First-principles data

r²SCAN+rVV10 gives amorphous In67Ga17Al16 oxide (remark: a learned potential made the glass) an electronic dielectric constant of 4.05 and an ε(0) of 14.1.